HSE06 gives triclinic Ge₄RuP₄ (P1, No. 1) a cell volume V (Z = 1) of 161.6 Å³.

r2SCAN predicts that trigonal La₃NiO₄ (P-3m1, No. 164) has a volume of the conventional unit cell of 1063 Å³ and a number of atoms in the cell of 64.

r2SCAN gives tetragonal Pt₂Ge (I4/mmm, No. 139) a unit cell volume (Z = 4) of 201.8 Å³.

MACE-MPA-0 (machine-learned potential) predicts that trigonal K₂GeF₆ has a volume of the unit cell (9 atoms) of 136.7 Å³ and a volume per atom of 15.19 Å³.